Computed values

We ran LDA on HgPbF4 (P4/mmm) (remark: doubtful: the cell and its end members may not have kept one structure) and found that its formation energy referenced to the Fm-3m phases of PbF2 and HgF2 is -8.490 meV/atom.